First-principles data

[r²SCAN+U] Ca4Co4O9 (space group P2/m): calculated lowest direct bandgap = 1.05 eV
[HSE06] Cs3Cu2Br5 (space group P21/m, No. 11): calculated lowest direct bandgap = 3.64 eV
[r²SCANh] zinc-blende MnS: calculated lowest direct bandgap = 3.25 eV, crystallographic density Dx = 3.32 g/cm3 [experiment: density = 3.27 g/cm³ (β, red, cubic)]
[r²SCAN+U] HgBeCrF4 (space group P4/n): calculated lowest direct bandgap = 2.79 eV
[HSE06] CsLiSi2 (space group I-42d, No. 122): calculated lowest direct bandgap = 2.44 eV
[r²SCAN+rVV10] Ca4AsCl5 (space group Immm, No. 71): calculated lowest direct bandgap = 2.05 eV
[HSE06] FrCs2Bi (space group Fm-3m, No. 225): calculated lowest direct bandgap = 1.06 eV
[HSE06] Zr3O4TeS (space group P4/nmm, No. 129): calculated lowest direct bandgap = 1.42 eV
[r2SCAN] Cs4SnCl6 (space group R-3c, No. 167): calculated lowest direct bandgap = 3.95 eV
[HSE06] RbNaGe2I6 (space group P1, No. 1): calculated lowest direct bandgap = 2.52 eV
[HSE06+D3] Sc3AsSe2Br2 (space group Immm): calculated lowest direct bandgap = 1.13 eV, crystallographic density Dx = 4.59 g/cm3, E_hull (compound itself excluded from the hull) = 28 meV/atom
[PBE] CaGd2BeO5 (space group I4/mcm, No. 140): calculated lowest direct bandgap = 3.09 eV
[HSE06] Na2HgS2 (space group P21/c, No. 14): calculated lowest direct bandgap = 3.07 eV
[HSE06] LiBe3GaS5 (space group P1, No. 1): calculated lowest direct bandgap = 4.63 eV
[HSE06] AgBiHgI6 (space group P312, No. 149): calculated lowest direct bandgap = 1.12 eV
[r2SCAN] MgIn2ZrN4 (space group Pmn21, No. 31): calculated lowest direct bandgap = 2.41 eV
[HSE06] CrS (space group Pbcm, No. 57): calculated lowest direct bandgap = 0.34 eV, crystallographic density Dx = 4.13 g/cm3 [experiment: CrS (monoclinic, C2/c): density = 4.09 g/cm³ (theoretical density)]
[r²SCAN+U] BaSrCo2O5 (space group P4/mbm, No. 127): calculated lowest direct bandgap = 1.90 eV
[HSE06] CsPtI5 (space group C2/m, No. 12): calculated lowest direct bandgap = 1.05 eV
[HSE06] FeCo2P6 (space group P21/c, No. 14): calculated lowest direct bandgap = 1.36 eV
[HSE06] Te2O2F4 (space group P21/c, No. 14): calculated lowest direct bandgap = 5.25 eV
[HSE06] Rb2LiAlF6 (space group R-3m, No. 166): calculated lowest direct bandgap = 9.97 eV
[HSE06] K2Pt3O4 (space group R-3m, No. 166): calculated lowest direct bandgap = 3.05 eV
[HSE06] Li2CaBeF6 (space group Cmc21): calculated lowest direct bandgap = 9.86 eV